Simulation summary

r2SCAN predicts that DyCu6O8Cl in No. 225 has a conventional cell volume of 772.5 Å³, a number of formula units Z of 4 and a volume per atom of 12.07 Å³. r2SCAN predicts that Nb6RhIn in No. 200 has a conventional cell volume of 142.6 Å³, a number of atoms in the cell of 8 and a volume per atom of 17.82 Å³.